Simulation summary

r2SCAN run on monoclinic Co3Mn4Sc2C3 in C2/c, #15 finished: ρλ along the worst axis = 165 ×10⁻¹⁶ Ω m²